Calculated properties

compound & symmetry & system & theory & remark & result \\
\hline
Cl8CsH2Sb & P-1 & vacant Cs site & r2SCAN+rVV10 with HSE06 band edges & further charges may be stable & no. of unpaired electrons for defect charge 0 1; no. of unpaired electrons for defect charge -1 0.00 \\
C3CoN3Sr3 & P63/m & vacant N site & r2SCAN with HSE06 band edges & - & no. of unpaired electrons for defect charge +1 0.00; no. of unpaired electrons for defect charge 0 1; no. of unpaired electrons for defect charge -2 1 \\
Mg6O8Zr & Fm-3m & native O interstitial & r2SCAN with HSE06 band edges & further charges may be stable; The perfect crystal gains by a distortion that a defect or a carrier set off in another calculation, so it is probably unstable at 0 K, and these numbers are for the undistorted form & no. of unpaired electrons for defect charge 0 0.00; no. of unpaired electrons for defect charge -1 1; no. of unpaired electrons for defect charge -2 0.00 \\
Hf3S8Zr & R-3m & native Hf interstitial & r2SCAN+rVV10 with HSE06 band edges & further charges may be stable & no. of unpaired electrons for defect charge +4 0.00; no. of unpaired electrons for defect charge +3 1; no. of unpaired electrons for defect charge +2 2; no. of unpaired electrons for defect charge 0 2; no. of unpaired electrons for defect charge -1 1 \\
Ca2O8Zr3 & C2/m & native Zr interstitial & r2SCAN with HSE06 band edges & further charges may be stable & no. of unpaired electrons for defect charge +4 0.00; no. of unpaired electrons for defect charge +3 1; no. of unpaired electrons for defect charge +1 1; no. of unpaired electrons for defect charge 0 0.00 \\
Sr7Zr(BO3)6 & R-3 & Li on Sr's site, site 18f at 0.04 0.46 0.32 & r2SCAN with HSE06 band edges & further charges may be stable & no. of unpaired electrons for defect charge 0 1; no. of unpaired electrons for defect charge -1 0.00 \\
Ca5O6Zn & C2/m & native Zn interstitial & r2SCAN with HSE06 band edges & further charges may be stable & no. of unpaired electrons for defect charge +2 0.00; no. of unpaired electrons for defect charge +1 1; no. of unpaired electrons for defect charge 0 0.00 \\
Li8N2Se & I41md & Si on N's site & r2SCAN with HSE06 band edges & further charges may be stable & no. of unpaired electrons for defect charge +3 0.00; no. of unpaired electrons for defect charge 0 1; no. of unpaired electrons for defect charge -1 0.00 \\
CsOH·3H2O & P21/c & substitutional Ba on the Cs site & r2SCAN+rVV10 with HSE06 band edges & - & no. of unpaired electrons for defect charge +1 0.00; no. of unpaired electrons for defect charge 0 1 \\
Sn2O(CN2) & Pccn & O vacancy & r2SCAN with HSE06 band edges & further charges may be stable & no. of unpaired electrons for defect charge +2 0.00; no. of unpaired electrons for defect charge +1 1; no. of unpaired electrons for defect charge 0 0.00 \\
AgAlGe2O6 & C2/c & Ge on the Al site & r2SCAN with HSE06 band edges & - & no. of unpaired electrons for defect charge +1 0.00; no. of unpaired electrons for defect charge 0 1; no. of unpaired electrons for defect charge -1 0.00 \\
I6K2Te & P21/c & H at an interstitial site & r2SCAN+rVV10 with HSE06 band edges & - & no. of unpaired electrons for defect charge +1 0.00; no. of unpaired electrons for defect charge 0 1; no. of unpaired electrons for defect charge -1 0.00 \\
BRbSe3 & P21/c & substitutional Br on the Se site, site 4e at 0.04 0.69 0.86 & r2SCAN+rVV10 with HSE06 band edges & - & no. of unpaired electrons for defect charge +1 0.00; no. of unpaired electrons for defect charge 0 1; no. of unpaired electrons for defect charge -1 0.00 \\
AlGeP & P3m1 & O on P's site, site 1c at 2/3 1/3 0.41 & r2SCAN with HSE06 band edges & - & no. of unpaired electrons for defect charge 0 1; no. of unpaired electrons for defect charge -1 0.00 \\
AlO4SiTl & Pnma & substitutional Ti on the Al site & r2SCAN with HSE06 band edges & further charges may be stable & no. of unpaired electrons for defect charge +1 0.00; no. of unpaired electrons for defect charge 0 1 \\
ZnO & F-43m & N on O's site & r2SCAN with HSE06 band edges & further charges may be stable & no. of unpaired electrons for defect charge 0 1; no. of unpaired electrons for defect charge -1 0.00 \\